Computed values

[r2SCAN+rVV10] KSbSe₂ in C2/c, monoclinic: density = 4.12 g/cm^3, formation energy with respect to competing phases = -15 meV/atom, E_coh = 3.09 eV per atom
[PET-OMAD] Heusler SnNi₂Sc in Fm3̄m, cubic: MLIP-predicted thermal pressure coefficient αK_T at 300 K = 5.95 MPa/K